formula  space group  method  result
A15 Ta3Au  Pm-3n  r2SCAN  unit cell volume (8 atoms) 141.3 Å³
YNbSi  #139  PET-MAD-S 1.6 (machine-learned potential)  conventional cell volume (Z = 4) 248.6 Å³; volume per atom 20.72 Å³
AuGeSb  P3m1  r2SCAN  unit cell volume (3 atoms) 65.59 Å³
Ni2Cu2InSb  #187  PBEsol  cell volume (Z = 1) 84.78 Å³